Simulation summary

With MACE-MPA-0 (machine-learned potential), we obtain for AgBa₂B₂S₆ in C2/m a Hill shear modulus of 11.25 GPa, a VRH Young's modulus of 30.40 GPa, a Poisson's ratio (Voigt–Reuss–Hill average) of 0.351, a longitudinal sound speed in the polycrystalline material of 3.635 km/s, an isotropic aggregate VS of 1.741 km/s and a θD from elastic constants of 201.3 K.

Calculations on Co₆FeGe₃ in P2₁/m with DFT (r2SCAN) yield a per-atom electron population of the occupied Ge(4p) states of 3.0 and a barycentre of the filled part of the Ge 4p band referenced to the Fermi energy of -5.10 eV.

With HSE06+SOC, we obtain for pyrite-type PtAs₂ a thermoelectric power of the undoped crystal at 600 K of -29 μV K⁻¹ and a thermoelectric power of the undoped crystal at 900 K of 6 μV K⁻¹.

Calculations on C₉H₁₂N₂O₃ in P1̄ with r²SCAN+rVV10 yield a per-atom electron population of the occupied C(2p) states of 2.6, a centroid of the occupied C 2p PDOS (E_VBM = 0) of -5.21 eV, a per-atom electron population of the occupied H(1s) states of 0.6, a centroid of the occupied H 1s PDOS (E_VBM = 0) of -5.87 eV, a per-atom electron population of the occupied O(2p) states of 4.6 and a centroid of the occupied O 2p PDOS (E_VBM = 0) of -4.06 eV.

With r²SCAN+D3(BJ), we obtain for PbBrI in R3̄m (under 2 GPa) a lowest zone-centre optic mode frequency (negative when imaginary) of 24.15 cm-1.

With DFT (r2SCAN), we obtain for SnZnAgTi in P4mm a V/N of 18 Å³/atom.

Calculations on Zr₂ScYAs₄ in P2/m with DFT (r2SCAN) yield a Vzz at the Y nucleus of 0.57 ×10²¹ V/m², a ηQ(Y) of 0.63, a Vzz at the Sc nucleus of 0.44 ×10²¹ V/m², a ηQ(Sc) of 0.32, a magnitude of the Sc quadrupole coupling constant of 2.33 MHz and a highest nuclear quadrupole resonance frequency of scandium of 0.494 MHz.

With DFT (r2SCAN), we obtain for InAl₂AsBi₂ in P3m1 (cell parameters taken from InAl₂AsSb₂) a lowest zone-centre optic mode frequency (negative when imaginary) of 21.47 cm-1.

With r²SCAN+D3(BJ), we obtain for ZrHfSe₂Te₂ in Cm (under biaxial strain of +1.5% in the (100) plane) a lowest zone-centre optic mode frequency (negative when imaginary) of 60.49 cm-1.

Calculations on Ni₁₂Fe₃Cr in P4/mmm with DFT (r2SCAN) yield a Cr magnetic moment of 2.71 μ_B.

Calculations on AgPt₂Ca₅ in I4/mcm with DFT (r2SCAN) yield a real permittivity ε′ at 633 nm of -8.1 and an imaginary part of the dielectric function at 633 nm of 12.

Calculations on SnFr₂PoS₂ in C2/m with r²SCAN+rVV10 yield an energy above the convex hull of 11 meV atom⁻¹, a crystal density of 5.66 g/cm³ and a formation energy E_f calculated with spin–orbit coupling (SOC) of -0.952 eV per atom.